Calculations on Sn₂Ag₅ (space group #12) with r2SCAN yield a cell volume V of 279.2 Å³, a number of formula units Z of 2 and a volume per atom of 19.94 Å³. Calculations on RuTi₃ (space group #71) with PBEsol yield a cell volume V of 121.7 Å³ and a number of formula units Z of 2. Calculations on CuNi₂Si₂ (space group #63) with r2SCAN yield a cell volume V of 926.4 Å³ and a number of formula units Z of 16. Calculations on EuSrVO4 (space group I4mm) with PBEsol yield a cell volume V (Z = 2) of 177.1 Å³. With PET-OMAD-S (machine-learned potential), we obtain for Ba2CuZn4Ge3 (space group P-4m2) a cell volume V of 204.7 Å³, a number of formula units Z of 1 and a volume per atom of 20.47 Å³. With MACE-MPA-0 (machine-learned potential), we obtain for rhombohedral GeSe (space group #160) a cell volume V (hexagonal axes, Z = 3) of 141.0 Å³. Calculations on vacancy-ordered double perovskite PtRb₂I₆ with PET-MAD-S 1.6+D3(BJ) (machine-learned potential) yield a cell volume V of 1390 Å³ and a number of formula units Z of 4. Calculations on In₃PdRu₂Sc₃ (space group #189) with r2SCAN yield a cell volume V of 170.1 Å³, a number of formula units Z of 1 and a volume per atom of 18.90 Å³. Calculations on CsLaS2 (space group R3m) with LDA yield a cell volume V (hexagonal axes, Z = 3) of 367.3 Å³. With PBE0, we obtain for Sr2CoZnO2Se2 (space group P3m1) a cell volume V (8 atoms) of 165.8 Å³. With PBE, we obtain for rock salt PbSe (space group #225) a cell volume V (Z = 4) of 240.4 Å³. With r2SCAN, we obtain for MnMg₃O₄ (space group #65) (remark: not the ground state) a cell volume V of 155.7 Å³ and a number of formula units Z of 2. With PBEsol, we obtain for NiNa₂Sr₂O₂Se₂ (space group #139) a cell volume V (18 atoms) of 330.6 Å³. With PBEsol, we obtain for Al₂InN₃ (space group #164) a cell volume V (6 atoms) of 58.18 Å³. Calculations on Zr₃HfS₈ (space group #38) with MACE-MPA-0+D3(BJ) (machine-learned potential) yield a cell volume V of 485.8 Å³, a number of formula units Z of 2 and a volume per atom of 20.24 Å³. With PET-OMAD-S (machine-learned potential), we obtain for InGa₃PBi₃ (space group #160) a cell volume V (hexagonal axes, Z = 3) of 715.3 Å³. Calculations on Ru₃ScC (space group #221) with r2SCAN yield a cell volume V of 66.75 Å³ and a number of atoms in the cell of 5. With r2SCAN, we obtain for Ag₂K₂F₅ (space group #11) a cell volume V (Z = 2) of 314.1 Å³ and a volume per atom of 17.45 Å³. Calculations on Al₂GaSc₂InN₆ (space group #8) with PBE yield a cell volume V of 310.0 Å³, a number of atoms in the cell of 24 and a volume per atom of 12.92 Å³. With PET-OMat-S (machine-learned potential), we obtain for Al₃Cu₂Ni₃ (space group #2) a cell volume V of 194.0 Å³, a number of atoms in the cell of 16 and a volume per atom of 12.12 Å³. With SevenNet-l3i5+D3(BJ) (machine-learned potential), we obtain for GaAsO4 (space group C2221) a cell volume V of 349.7 Å³, a number of formula units Z of 4 and a volume per atom of 14.57 Å³. Calculations on SiGe5 (space group P-4m2) with r2SCAN+rVV10 yield a cell volume V of 265.2 Å³, a number of formula units Z of 2 and a volume per atom of 22.10 Å³. Calculations on SnLa₃O₆ (space group #148) with r2SCAN yield a cell volume V (hexagonal axes) of 1051 Å³ and a number of atoms in the cell of 60. Calculations on InIr₃ (space group #139) with PET-OMAD-S (machine-learned potential) yield a cell volume V (8 atoms) of 121.0 Å³. With PBEsol, we obtain for Ga₃Li (space group #221) a cell volume V (4 atoms) of 63.67 Å³. Calculations on Ni₄RuCo₅Rh₂ (space group #8) with r2SCAN yield a cell volume V of 278.3 Å³ and a number of atoms in the cell of 24. With r2SCAN, we obtain for ZnSrSi (space group #194) a cell volume V (Z = 2) of 143.0 Å³ and a volume per atom of 23.83 Å³. With r2SCAN+rVV10, we obtain for Rb₃BN₂ (space group #58) a cell volume V (12 atoms) of 253.6 Å³. Calculations on In₂Ni₃PBr (space group #160) with LDA yield a cell volume V (hexagonal axes) of 331.1 Å³ and a number of formula units Z of 3. Calculations on Bi4Sb4SeSTe10 (space group P1) with PBEsol+D3(BJ) yield a cell volume V of 613.8 Å³ and a number of atoms in the cell of 20. Calculations on La17MnSn6O36 (space group P1) with r2SCAN yield a cell volume V of 1033 Å³, a number of formula units Z of 1 and a volume per atom of 17.21 Å³. With PBEsol, we obtain for CuAgBa (space group #187) a cell volume V (3 atoms) of 77.79 Å³.